Simulation summary

- ThOs2Si2 (I4/mmm, tetragonal): r2SCAN energy above the convex hull 0.0 meV per atom, E_coh 7.13 eV per atom, N(EF) 0.49 per eV per atom, band value of the electronic specific heat coefficient 5.80 mJ/(mol K²), mass density 12.75 g cm⁻³, formation energy with SOC -0.818 eV per atom